With DFT (r2SCAN), we obtain for CsCl-type NpAs an absorption cross section per unit volume of a small sphere in water from 400 to 700 nm of 15 μm²/μm³ and an absorption cross section per unit volume of a small sphere in water from 700 to 1350 nm of 8.2 μm²/μm³.

With DFT (r2SCAN), we obtain for SrCa<sub>2</sub>Mg in No. 99 an absorption cross section per unit volume of a small sphere in water from 400 to 700 nm of 58 μm²/μm³ and an absorption cross section per unit volume of a small sphere in water from 700 to 1350 nm of 6.0 μm²/μm³.

With DFT (r2SCAN), we obtain for BaSc<sub>2</sub>Pt<sub>2</sub> in No. 139 an absorption cross section per unit volume of a small sphere in water from 400 to 700 nm of 24 μm²/μm³ and an absorption cross section per unit volume of a small sphere in water from 700 to 1350 nm of 5.8 μm²/μm³.

With DFT (r2SCAN), we obtain for CaMg9Al3 in C2/m an absorption cross section per unit volume of a small sphere in water from 400 to 700 nm of 8.2 μm²/μm³ and an absorption cross section per unit volume of a small sphere in water from 700 to 1350 nm of 2.1 μm²/μm³.

With DFT (r2SCAN), we obtain for Zr<sub>2</sub>Ni<sub>3</sub>Al<sub>5</sub> in No. 36 an absorption cross section per unit volume of a small sphere in water from 400 to 700 nm of 15 μm²/μm³ and an absorption cross section per unit volume of a small sphere in water from 700 to 1350 nm of 5.3 μm²/μm³.

With DFT (r2SCAN), we obtain for Ti<sub>2</sub>IrB<sub>2</sub> in No. 127 an absorption cross section per unit volume of a small sphere in water from 400 to 700 nm of 13 μm²/μm³ and an absorption cross section per unit volume of a small sphere in water from 700 to 1350 nm of 3.4 μm²/μm³.

With DFT (r2SCAN), we obtain for Zr<sub>2</sub>PdGa<sub>3</sub> in No. 8 an absorption cross section per unit volume of a small sphere in water from 400 to 700 nm of 13 μm²/μm³ and an absorption cross section per unit volume of a small sphere in water from 700 to 1350 nm of 5.7 μm²/μm³.

Calculations on Sr3Mg2Zn7 in R-3m with DFT (r2SCAN) yield an absorption cross section per unit volume of a small sphere in water from 400 to 700 nm of 25 μm²/μm³ and an absorption cross section per unit volume of a small sphere in water from 700 to 1350 nm of 2.9 μm²/μm³.

Calculations on Sc2TiNiIr2Al3 in Amm2 with DFT (r2SCAN) yield an absorption cross section per unit volume of a small sphere in water from 400 to 700 nm of 14 μm²/μm³ and an absorption cross section per unit volume of a small sphere in water from 700 to 1350 nm of 4.5 μm²/μm³.

With DFT (r2SCAN), we obtain for Mg<sub>2</sub>Zr<sub>3</sub>TaN<sub>6</sub> in No. 12 an absorption cross section per unit volume of a small sphere in water from 400 to 700 nm of 31 μm²/μm³ and an absorption cross section per unit volume of a small sphere in water from 700 to 1350 nm of 9.8 μm²/μm³.

With DFT (r2SCAN), we obtain for TiNb2Ge6 in C222 an absorption cross section per unit volume of a small sphere in water from 400 to 700 nm of 8.4 μm²/μm³ and an absorption cross section per unit volume of a small sphere in water from 700 to 1350 nm of 3.5 μm²/μm³.

Calculations on Nb<sub>6</sub>MoRh in No. 139 with DFT (r2SCAN) yield an absorption cross section per unit volume of a small sphere in water from 400 to 700 nm of 11 μm²/μm³ and an absorption cross section per unit volume of a small sphere in water from 700 to 1350 nm of 3.1 μm²/μm³.

Calculations on Nb<sub>3</sub>Pd in No. 65 with DFT (r2SCAN) yield an absorption cross section per unit volume of a small sphere in water from 400 to 700 nm of 13 μm²/μm³ and an absorption cross section per unit volume of a small sphere in water from 700 to 1350 nm of 3.0 μm²/μm³.

Calculations on PtCu<sub>3</sub>Au<sub>2</sub> in No. 65 with DFT (r2SCAN) yield an absorption cross section per unit volume of a small sphere in water from 400 to 700 nm of 21 μm²/μm³ and an absorption cross section per unit volume of a small sphere in water from 700 to 1350 nm of 4.2 μm²/μm³.

With DFT (r2SCAN), we obtain for Ni2RuIr2 in Immm an absorption cross section per unit volume of a small sphere in water from 400 to 700 nm of 7.3 μm²/μm³ and an absorption cross section per unit volume of a small sphere in water from 700 to 1350 nm of 1.9 μm²/μm³.

Calculations on La2Ir2In in C2/c with DFT (r2SCAN) yield an absorption cross section per unit volume of a small sphere in water from 400 to 700 nm of 13 μm²/μm³ and an absorption cross section per unit volume of a small sphere in water from 700 to 1350 nm of 4.9 μm²/μm³.